{"compound": "rhombohedral K4Ce3InS8", "space_group": "R-3m", "method": "r2SCAN+rVV10", "dNN(In–S) [Å]": 2.74, "dNN(Ce–S) [Å]": 2.84, "dNN(K–S) [Å]": 3.17}
{"compound": "monoclinic FeSnWO6", "space_group": "C2/c", "method": "r2SCAN+U and HSE06", "static dielectric constant ε0": 23.5}
{"compound": "ScPdSn2", "space_group": "P4/mmm", "method": "r2SCAN meta-GGA", "interband ε2 at 0.5 eV": 49, "interband ε2 at 0.75 eV": 32, "interband ε2 at 1 eV": 25, "interband ε2 at 1.25 eV": 23, "interband ε2 at 1.5 eV": 27, "interband ε2 at 2 eV": 22}
{"compound": "orthorhombic Bi2CrO6", "space_group": "Aea2", "method": "r2SCAN meta-GGA", "remark": "signs depend on the cell's orientation", "second harmonic generation (SHG) coefficient d33 [pm/V]": 8.31, "second harmonic generation (SHG) coefficient d32 [pm/V]": 7.34, "second harmonic generation (SHG) coefficient d31 [pm/V]": 0.17}
{"compound": "(101)-oriented tetragonal Cu2GaAlSe4 surface", "space_group": "I-4", "system": "terminated by Cu over Se, Cu, Se and Ga, from the bulk band edges", "method": "HSE06 hybrid DFT", "surface EA [eV]": 3.86}
{"compound": "Na3As-type sodium antimonide", "system": "conduction-band electrons", "method": "r2SCAN + SOC", "S at carrier concentration 1e+18 cm⁻³ and T = 900 K [μV/K]": -375, "S at carrier concentration 1e+19 cm⁻³ and T = 900 K [μV/K]": -197, "S at carrier concentration 1e+20 cm⁻³ and T = 900 K [μV/K]": -86}
{"compound": "wurtzite gallium nitride", "system": "substitutional K on the Ga site", "method": "DD-RSH-CAM", "luminescence band width at 300 K for capture of an electron by the defect with charge 0 [eV]": 0.53}
{"compound": "rhombohedral Sr2NiGe", "space_group": "R3m", "method": "HSEsol", "DOS within ~0.2 eV of EF [states/eV per atom]": 0.609, "average Fermi velocity [10⁵ m/s]": 3.303}
{"compound": "(10-10)-oriented langasite-type Sr3Al3NbSi2O14 surface", "system": "terminated by O over Sr, from the bulk band edges", "method": "HSE06 hybrid DFT", "surface EA [eV]": 2.23}
{"compound": "Sr3SbAs", "space_group": "P21/c", "method": "r2SCAN+rVV10", "hole effective mass along b [m₀]": 0.74, "mh* (4° from c) [m₀]": 2.7, "hole mass 4° off the bc-plane normal [m₀]": 8.7}
{"compound": "columbite-type zinc metavanadate", "system": "substitutional F on the O site, 8d site (0.25, 0.36, 0.4)", "method": "r2SCAN with HSE06 band edges", "remark": "further charges may be stable", "FWHM at 300 K of the luminescence from hole capture by a centre of charge 0 [eV]": 0.52}
{"compound": "tetragonal Y5Ga2Ge", "space_group": "I4/mcm", "method": "r2SCAN meta-GGA", "colour parameter L*": 72, "CIELAB a*": 8, "CIE b*": 9, "CIELAB chroma": 12}